compound  space group  system  functional  result
TlCuTiS3  P21/m  -  r²SCAN  E_f -1.01 eV atom⁻¹
tungstenite (WS2)  P63/mmc  Si-on-S substitution  r2SCAN+rVV10 with HSE06 band edges  zero-phonon line (ZPL) for hole capture at q = -2 1.23 eV; relaxation energy for hole capture in charge state -2 0.16 eV; average vibrational quantum for hole capture by a center of charge -2 38 meV; lower-bound Huang-Rhys factor for capture of a hole by the defect with charge -2 4.1; classical energy barrier for hole capture by multiphonon emission at charge -2 1.85 eV; emission maximum assuming radiative hole capture by a center of charge -2 1.08 eV